Simulation summary

CaLu3CO3 (space group Pm-3m) / DFT (r2SCAN) / ΔR between polarizations at 555 nm 0 points
LiTi2O4 spinel / DFT (r2SCAN) / ΔR between polarizations at 555 nm 0 points